First-principles data

r2SCAN+D3(BJ) gives hexagonal VHfS4 (space group #187) (remark: another spin order may be lower) a magnetic moment per formula unit of 1.01 μB.